{"compound": "BaSrMgSbP", "space_group": "Cmc21", "method": "r2SCAN+rVV10", "electron effective mass along a [m_e]": 0.18, "electron m* (∥ c) [m_e]": 0.82, "electron effective mass along b [m_e]": 1.1}